Calculated properties

When orthorhombic intermetallic NaCaBi in Pnma is calculated with DFT (PBE), the density is 4.82 g/cm³ and the cohesive energy is 2.52 eV/atom.